DFT (r2SCAN) gives orthorhombic SrPd2P4 (space group Fddd) a Sr-site Vzz of 3.61 ×10²¹ V/m², an EFG asymmetry parameter η at the Sr site of 0.36, an abs(CQ) for Sr of 26.6 MHz, a Sr NQR frequency ν_NQR (highest line) of 4.39 MHz, a P-site Vzz of -6.47 ×10²¹ V/m² and an EFG asymmetry parameter η at the P site of 0.92. DFT (r2SCAN) gives La2Cu7Al3 (space group P2/m) a La-site Vzz of 3.82 ×10²¹ V/m², an EFG asymmetry parameter η at the La site of 0.28, an abs(CQ) for La of 19.0 MHz and a La NQR frequency ν_NQR (highest line) of 4.05 MHz. DFT (r2SCAN) gives CaZrZn17 (space group R3m) a Ca-site Vzz of 0.22 ×10²¹ V/m², an EFG asymmetry parameter η at the Ca site of 0.00, an abs(CQ) for Ca of 0.216 MHz, a Ca NQR frequency ν_NQR (highest line) of 0.046 MHz, a Zr-site Vzz of -0.33 ×10²¹ V/m² and an EFG asymmetry parameter η at the Zr site of 0.00. DFT (r2SCAN) gives tetragonal ZrMnNiSi2 (space group I-4m2) a Si-site Vzz of -1.36 ×10²¹ V/m² and an EFG asymmetry parameter η at the Si site of 0.42. DFT (r2SCAN) gives monoclinic K4AuBi (space group C2/c) a Bi-site Vzz of 13.5 ×10²¹ V/m², an EFG asymmetry parameter η at the Bi site of 0.32, an abs(CQ) for Bi of 137 MHz and a Bi NQR frequency ν_NQR (highest line) of 22.7 MHz. DFT (r2SCAN) predicts that NaMnO4 (space group P21/c) has a Na-site Vzz of 0.55 ×10²¹ V/m², an EFG asymmetry parameter η at the Na site of 0.27, an abs(CQ) for Na of 1.38 MHz, a Na NQR frequency ν_NQR (highest line) of 0.699 MHz, a Mn-site Vzz of 0.66 ×10²¹ V/m² and an EFG asymmetry parameter η at the Mn site of 0.53. DFT (r2SCAN) gives orthorhombic Ca2PdZn5 (space group Cmcm) a Pd-site Vzz of 7.52 ×10²¹ V/m², an EFG asymmetry parameter η at the Pd site of 0.45, an abs(CQ) for Pd of 120 MHz and a Pd NQR frequency ν_NQR (highest line) of 34.7 MHz. DFT (r2SCAN) gives monoclinic Ni5B2 (space group C2/c) a B-site Vzz of -0.33 ×10²¹ V/m², an EFG asymmetry parameter η at the B site of 0.33, an abs(CQ) for B of 0.326 MHz and a B NQR frequency ν_NQR (highest line) of 0.166 MHz. DFT (r2SCAN) predicts that tetragonal Zr2Cu2Zn (space group P4/mbm) has a Zr-site Vzz of -6.08 ×10²¹ V/m², an EFG asymmetry parameter η at the Zr site of 0.79, an abs(CQ) for Zr of 25.9 MHz, a Zr NQR frequency ν_NQR (highest line) of 7.10 MHz, a Cu-site Vzz of -2.11 ×10²¹ V/m² and an EFG asymmetry parameter η at the Cu site of 0.86. r2SCAN+rVV10 gives monoclinic ordered Ga0.5Al0.5F2 (space group C2/m) a Ga-site Vzz of -6.56 ×10²¹ V/m², an EFG asymmetry parameter η at the Ga site of 0.87, an abs(CQ) for Ga of 27.1 MHz, a Ga NQR frequency ν_NQR (highest line) of 15.2 MHz, an Al-site Vzz of -1.64 ×10²¹ V/m² and an EFG asymmetry parameter η at the Al site of 0.30. DFT (r2SCAN) gives monoclinic La2Ru2Ge (space group C2/c) a La-site Vzz of -13.7 ×10²¹ V/m², an EFG asymmetry parameter η at the La site of 0.80, an abs(CQ) for La of 68.4 MHz, a La NQR frequency ν_NQR (highest line) of 13.7 MHz, a Ru-site Vzz of -8.80 ×10²¹ V/m² and an EFG asymmetry parameter η at the Ru site of 0.91. DFT (r2SCAN) gives monoclinic Y2Ir2Zn (space group C2/c) an Y-site Vzz of 8.43 ×10²¹ V/m², an EFG asymmetry parameter η at the Y site of 0.68, a Zn-site Vzz of -8.22 ×10²¹ V/m², an EFG asymmetry parameter η at the Zn site of 0.32, an abs(CQ) for Zn of 24.3 MHz and a Zn NQR frequency ν_NQR (highest line) of 7.13 MHz. DFT (r2SCAN) gives cubic MnZn6 (space group Fm-3m) a Mn-site Vzz of 0.31 ×10²¹ V/m², an EFG asymmetry parameter η at the Mn site of 0.00, an abs(CQ) for Mn of 2.43 MHz, a Mn NQR frequency ν_NQR (highest line) of 0.730 MHz, a Zn-site Vzz of -7.21 ×10²¹ V/m² and an EFG asymmetry parameter η at the Zn site of 0.31. DFT (r2SCAN) predicts that tetragonal NbVW6 (space group P4/mmm) has a Nb-site Vzz of 0.82 ×10²¹ V/m², an EFG asymmetry parameter η at the Nb site of 0.00, an abs(CQ) for Nb of 6.31 MHz, a Nb NQR frequency ν_NQR (highest line) of 1.05 MHz, a V-site Vzz of -0.39 ×10²¹ V/m² and an EFG asymmetry parameter η at the V site of 0.00. r2SCAN+rVV10 predicts that monoclinic Pb2U3Se8 (space group C2/m) has a Pb-site Vzz of 12.8 ×10²¹ V/m² and an EFG asymmetry parameter η at the Pb site of 0.67. r2SCAN+rVV10 predicts that monoclinic RbGa2I8 (space group C2/m) has a Rb-site Vzz of -2.39 ×10²¹ V/m², an EFG asymmetry parameter η at the Rb site of 0.06, an abs(CQ) for Rb of 7.73 MHz, a Rb NQR frequency ν_NQR (highest line) of 3.87 MHz, a Ga-site Vzz of 4.09 ×10²¹ V/m² and an EFG asymmetry parameter η at the Ga site of 0.19. DFT (r2SCAN) predicts that tetragonal MgPd9Sn2 (space group P4/mmm) has a Mg-site Vzz of 0.17 ×10²¹ V/m², an EFG asymmetry parameter η at the Mg site of 0.00, an abs(CQ) for Mg of 0.806 MHz, a Mg NQR frequency ν_NQR (highest line) of 0.242 MHz, a Sn-site Vzz of -0.71 ×10²¹ V/m² and an EFG asymmetry parameter η at the Sn site of 0.00. DFT (r2SCAN) gives Li4GeS4 (space group Pnma) a Ge-site Vzz of 2.71 ×10²¹ V/m², an EFG asymmetry parameter η at the Ge site of 0.38, an abs(CQ) for Ge of 12.8 MHz and a Ge NQR frequency ν_NQR (highest line) of 2.12 MHz. r2SCAN+U gives trigonal KCdPuBr6 (space group P-31c) a Br-site Vzz of -13.0 ×10²¹ V/m², an EFG asymmetry parameter η at the Br site of 0.55, an abs(CQ) for Br of 97.3 MHz and a Br NQR frequency ν_NQR (highest line) of 51.0 MHz. r2SCAN+rVV10 gives trigonal TlGaZrBr6 (space group P-31c) a Tl-site Vzz of 2.13 ×10²¹ V/m², an EFG asymmetry parameter η at the Tl site of 0.00, a Ga-site Vzz of 0.72 ×10²¹ V/m², an EFG asymmetry parameter η at the Ga site of 0.00, an abs(CQ) for Ga of 2.96 MHz and a Ga NQR frequency ν_NQR (highest line) of 1.48 MHz. DFT (r2SCAN) gives Ca3Fe2Ni4 (space group C2/m) a Fe-site Vzz of 7.20 ×10²¹ V/m² and an EFG asymmetry parameter η at the Fe site of 0.64. r2SCAN+rVV10 gives triclinic C11H16N2O5S (space group P-1) a S-site Vzz of -19.9 ×10²¹ V/m², an EFG asymmetry parameter η at the S site of 0.34, an abs(CQ) for S of 33.4 MHz and a S NQR frequency ν_NQR (highest line) of 17.0 MHz. DFT (r2SCAN) gives tetragonal SrPd2ZnGa (space group I-4m2) a Ga-site Vzz of -1.60 ×10²¹ V/m², an EFG asymmetry parameter η at the Ga site of 0.00, an abs(CQ) for Ga of 6.61 MHz and a Ga NQR frequency ν_NQR (highest line) of 3.30 MHz. DFT (r2SCAN) predicts that tetragonal LaHfIr2Zn (space group I-4m2) has a La-site Vzz of 10.0 ×10²¹ V/m², an EFG asymmetry parameter η at the La site of 0.00, an abs(CQ) for La of 49.8 MHz, a La NQR frequency ν_NQR (highest line) of 10.7 MHz and an EFG asymmetry parameter η at the Hf site of 0.00.